{"formula": "Ag₂CoScF₇", "sg": "Imma", "xc": "r²SCAN+U", "silver 4d occupation number per atom": 10, "normalized first moment of the occupied Ag 4d projected density of states about the VBM [eV]": -1.24, "cobalt 3d occupation number per atom": 7.1, "normalized first moment of the occupied Co 3d projected density of states about the VBM [eV]": -2.16, "scandium 3d occupation number per atom": 1.0, "normalized first moment of the occupied Sc 3d projected density of states about the VBM [eV]": -5.12}